{"formula": "SrRh(BO₃)₂", "sg": "R-3, no. 148", "xc": "DFT (r2SCAN)", "ħω_p [eV]": 0.99, "√⟨v_F²⟩ [×10⁵ m/s]": 1.07, "ρ0λ product [×10⁻¹⁶ Ω m²]": 64.6, "lowest free-carrier plasma energy [eV]": 0.42, "maximum plasma energy ħω_p [eV]": 1.18, "resistivity scaling figure of merit ρλ for the best axis [×10⁻¹⁶ Ω m²]": 47.8}